Simulation summary

r2SCAN+rVV10 predicts that RbAcGeSe4 (space group P2_1/m) has a V_zz(Rb) of 2.24 ×10²¹ V/m², an EFG asymmetry (Rb) of 0.77, a magnitude of e²qQ/h at the Rb site of 7.23 MHz, a highest-frequency Rb NQR line of 3.96 MHz, a V_zz(Ac) of -17.7 ×10²¹ V/m² and an EFG asymmetry (Ac) of 0.75. r2SCAN+U predicts that NiSiF6 (space group R-3) has a V_zz(Ni) of -0.199 ×10²¹ V/m², an EFG asymmetry (Ni) of 0.00, a magnitude of e²qQ/h at the Ni site of 0.778 MHz, a highest-frequency Ni NQR line of 0.389 MHz, a V_zz(Si) of -0.12 ×10²¹ V/m² and an EFG asymmetry (Si) of 0.00. r2SCAN+rVV10 predicts that Na3Tl3CaCl8 (space group R-3m) has a V_zz(Ca) of 0.50 ×10²¹ V/m², an EFG asymmetry (Ca) of 0.00, a magnitude of e²qQ/h at the Ca site of 0.490 MHz and a highest-frequency Ca NQR line of 0.105 MHz. r²SCAN gives Ra3Sc2O5F2 (space group I4/mmm) a V_zz(Sc) of 4.56 ×10²¹ V/m², an EFG asymmetry (Sc) of 0.00, a magnitude of e²qQ/h at the Sc site of 24.3 MHz, a highest-frequency Sc NQR line of 5.20 MHz, a V_zz(F) of 0.96 ×10²¹ V/m² and an EFG asymmetry (F) of 0.00. r²SCAN gives TiMo3Mn2B4 (space group Amm2) a V_zz(Ti) of -1.36 ×10²¹ V/m², an EFG asymmetry (Ti) of 0.51, a magnitude of e²qQ/h at the Ti site of 8.13 MHz, a highest-frequency Ti NQR line of 1.70 MHz, a V_zz(Mn) of 1.08 ×10²¹ V/m² and an EFG asymmetry (Mn) of 0.42. r²SCAN predicts that LaZnAl3 (space group I4mm) has a V_zz(La) of 5.16 ×10²¹ V/m², an EFG asymmetry (La) of 0.00, a magnitude of e²qQ/h at the La site of 25.7 MHz, a highest-frequency La NQR line of 5.51 MHz, a V_zz(Zn) of 0.17 ×10²¹ V/m² and an EFG asymmetry (Zn) of 0.00. r²SCAN predicts that SrPtCuAs2 (space group P4/nmm) has a V_zz(Sr) of 2.14 ×10²¹ V/m², an EFG asymmetry (Sr) of 0.00, a magnitude of e²qQ/h at the Sr site of 15.8 MHz, a highest-frequency Sr NQR line of 2.63 MHz, a V_zz(Cu) of 0.09 ×10²¹ V/m² and an EFG asymmetry (Cu) of 0.00. r2SCAN+U gives Rb2MoCl2F4 (space group C2/m) a V_zz(F) of 7.55 ×10²¹ V/m² and an EFG asymmetry (F) of 0.71.